First-principles data

compound; space group; system; observed; theory; work function [eV]
CuPtSbS2(010); No. 36; -; -; r2SCAN meta-GGA; 4.92
hcp iridium(11-20); -; thickness t = 5.5 Å; Ir (phase not stated): work function 5.4 eV (Richardson work function, thermionic emission); GGA-PBE; 4.94
rock salt cerium monoxide(100); -; -; -; GGA-PBE; 2.22
Ba2CaPd2(21-31); No. 148; -; -; r2SCAN meta-GGA; 2.23